DFT results

barium lanthanum titanium oxide (Ba₂LaTi₃O₉) (Cmmm); HSE06; calculated energy gap for one spin direction 4.07 eV
Hf₂Co₃Ni₄ intermetallic (C2/m); r2SCAN; bulk modulus K 197 GPa
Ba₃Sr₂Ca₂ intermetallic (C2/m); r2SCAN; g(E_F) 0.33 per eV per atom
lithium radium aluminum sulfide (LiRa₂AlS₄) (P2₁/m); r2SCAN+rVV10; absolute value of the nuclear quadrupole coupling constant of aluminum 1.17 MHz; highest ν_NQR(Al) 0.317 MHz
ZrCoAl5 (P4/mmm); r2SCAN; nearest-neighbour bond length d(Co–Al) 2.42 angstrom; minimum Al–Al interatomic distance 2.58 angstrom; nearest-neighbour bond length d(Zr–Al) 2.89 angstrom
MgTi₄Co₅ intermetallic (P4/mmm); r2SCAN; spin polarization near the Fermi level 54.87 %
potassium nickel oxide (K₃NiO₂) (P4₁2₁2); r2SCAN; conduction-band density-of-states effective mass 6.8 m_e; effective density of states at the conduction band edge at 300 K 4.5e+20 cm^-3; energy separation to the next conduction band of the same spin 0.00 eV; energy offset to the CBM of the other spin channel 0.54 eV; DOS effective mass m*_DOS (holes) 17 m_e; valence band effective density of states N_v at 300 K 1.8e+21 cm^-3
K₂InLiTeSe (I2₁2₁2₁); HSE06 (remark: doubtful); hole effective mass (harmonic mean over directions) 0.852 m_e
Ca2(C2O4)Cl2·2H2O (C2/m), Ca vacancy, in equilibrium with the phases into which the crystal would decompose; r2SCAN with HSE06 band edges (remark: further charges may be stable); formation energy for E_F in the middle of the band gap 2.71 eV
Ba2MgAs2 (Cmc21), electrons; r2SCAN with spin–orbit coupling; Seebeck coefficient at 300 K and a carrier concentration of 1e+18 cm⁻³ -413 μV K⁻¹; Seebeck coefficient at 300 K and a carrier concentration of 1e+19 cm⁻³ -222 μV K⁻¹; Seebeck coefficient at 300 K and a carrier concentration of 1e+20 cm⁻³ -78 μV K⁻¹; Seebeck coefficient at 300 K and a carrier concentration of 1e+21 cm⁻³ -34 μV K⁻¹
Ti2CrSi2 (P4/mbm); r2SCAN; g(E_F) 0.44 per eV per atom
barium tungsten sulfide (Ba₂WS₅) (I4mm), temp. 300 K; r2SCAN+rVV10; phonon frequency at which cumulative κ_lat reaches 50% of the total 33 cm-1; phonon frequency at which cumulative κ_lat reaches 90% of the total 94 cm-1
ZrO2 (Pca21), La on Zr's site; HSE06; (+/0) CTL above the VBM 0.66 eV; donor ionization energy (+/0) 4.85 eV; acceptor ionization energy (0/-) 0.72 eV; (0/-) CTL below the CBM 4.79 eV
indium tungsten oxide (InWO₄) (P2₁/c); r2SCAN+U; energy offset ΔE to the next same-spin valence band 0.00 eV
sinoite (disilicon dinitride oxide), complex formed by H in an interstitial position and an O-site vacancy; r2SCAN (remark: the host may rearrange around v_O–H_i(-3); at or just beyond a band edge in HSE06); (2-/3-) CTL above the VBM 6.20 eV
Ti₂PdCu intermetallic (I4/mmm); r2SCAN; nearest-neighbour bond length d(Pd–Cu) 2.75 angstrom; minimum Ti–Ti interatomic distance 2.75 angstrom